With r2SCAN, we obtain for trigonal SrCoIO6 in P312 a crystallographic density Dx of 5.17 g/cm^3, an E_hull (compound itself excluded from the hull) of -60 meV atom⁻¹ and a cohesive energy Ec of 4.17 eV/atom.

Calculations on monoclinic SnBrF in P21 with r²SCAN+rVV10 yield a crystallographic density Dx of 5.20 g/cm^3, an E_hull (compound itself excluded from the hull) of 8 meV atom⁻¹ and a cohesive energy Ec of 3.59 eV/atom.

Calculations on monoclinic LiCoF4 in P21/c with r2SCAN yield a crystallographic density Dx of 3.69 g/cm^3, an E_hull (compound itself excluded from the hull) of -21 meV atom⁻¹ and a cohesive energy Ec of 4.17 eV/atom.

Calculations on tetragonal ZnTiN2 in I-42d with r2SCAN yield a crystallographic density Dx of 4.91 g/cm^3, an E_hull (compound itself excluded from the hull) of 11 meV atom⁻¹ and a cohesive energy Ec of 4.99 eV/atom.